zinc blende GaSb
functional: r2SCAN
explicit (electron-phonon) part of the temperature derivative of the energy gap at room temperature: -0.19 meV/K
zero-point vibrational correction to the bandgap without lattice expansion: -19 meV
phonon-induced band gap shift at room temperature (fixed lattice, including zero-point motion): -63 meV

WY6O12 [R-3]
functional: r2SCAN
dE_g/dT at room temperature: -0.94 meV/K
energy gap shift due to zero-point motion: -921 meV
ΔEg at room temperature relative to the static-lattice gap: -1095 meV
change in band gap from 0 to 300 K: -174 meV
average electronic contribution to the dielectric constant: 4.20

AgYO2 [P6_3/mmc]
functional: r2SCAN
implicit (volume expansion) part of the temperature derivative of the energy gap at room temperature: -0.07 meV/K
band gap shift due to zero-point lattice expansion: -24 meV
ΔEg(300 K) from thermal expansion (incl. zero-point): -36 meV

BaZrB2O6 [R-3]
functional: r2SCAN
explicit (electron-phonon) part of the temperature derivative of the energy gap at room temperature: -1.68 meV/K
zero-point vibrational correction to the bandgap without lattice expansion: -682 meV
phonon-induced band gap shift at room temperature (fixed lattice, including zero-point motion): -1075 meV

wurtzite CdSe [P6_3mc]
functional: r2SCAN
implicit (volume expansion) part of the temperature derivative of the energy gap at room temperature: -0.04 meV/K
band gap shift due to zero-point lattice expansion: -8 meV
ΔEg(300 K) from thermal expansion (incl. zero-point): -14 meV

ordered Ga0.25Al0.75Sb [P-43m]
functional: r2SCAN
implicit (volume expansion) part of the temperature derivative of the energy gap at room temperature: -0.02 meV/K
band gap shift due to zero-point lattice expansion: -9 meV
ΔEg(300 K) from thermal expansion (incl. zero-point): -10 meV

ordered Mg0.125Cd0.875Te [F-43m]
functional: r2SCAN
dE_g/dT at room temperature: -0.37 meV/K
energy gap shift due to zero-point motion: -54 meV
ΔEg at room temperature relative to the static-lattice gap: -141 meV
change in band gap from 0 to 300 K: -87 meV
average electronic contribution to the dielectric constant: 7.10

ZnMoTeO6 [P21212]
functional: r2SCAN
explicit (electron-phonon) part of the temperature derivative of the energy gap at room temperature: -0.97 meV/K
zero-point vibrational correction to the bandgap without lattice expansion: -550 meV
phonon-induced band gap shift at room temperature (fixed lattice, including zero-point motion): -729 meV